Calculated properties

compound & space group & method & result \\
\hline
orthorhombic GaSc2Te & Cmcm & PET-OMat-S (machine-learned potential) & unit cell volume 363.7 Å³; number of formula units Z 4 \\
orthorhombic NbLa3O7 & Cmcm & r²SCAN & unit cell volume (Z = 4) 658.9 Å³; volume per atom 14.97 Å³ \\
tetragonal BiMn4KAs2 & P4mm & r2SCAN+rVV10 & unit cell volume (Z = 1) 184.9 Å³ \\
germanium disulfide-II & - & DFT-LDA & unit cell volume 260.4 Å³; number of formula units Z 4; volume per atom 21.70 Å³ \\
cubic NiFe3Si & P213 & GGA-PBE & unit cell volume 227.0 Å³; number of formula units Z 4; volume per atom 11.35 Å³ \\
tetragonal ordered HgSe0.5Te0.5 & P4/mmm & MACE-MPA-0 (machine-learned potential) & unit cell volume 108.5 Å³; number of atoms in the cell 4 \\
orthorhombic Al6WTa & Cmmm & EAM (force field) & unit cell volume (Z = 2) 268.1 Å³ \\
thortveitite (Sc2Si2O7) & C2/m & DFT-LDA & unit cell volume 246.4 Å³; number of formula units Z 2; volume per atom 11.20 Å³ \\
orthorhombic Pt3Rb2Se4 & Fmmm & HSEsol & unit cell volume (36 atoms) 975.2 Å³ \\
orthorhombic In2PtPd3 & Cmmm & r²SCAN & unit cell volume (12 atoms) 198.5 Å³ \\
hexagonal CuPdEu2P2 & P-6m2 & MACE-MPA-0 (machine-learned potential) & unit cell volume 122.0 Å³; number of formula units Z 1 \\
TlPF6 & R-3m & rVV10 & unit cell volume (hexagonal axes, 24 atoms) 351.5 Å³ \\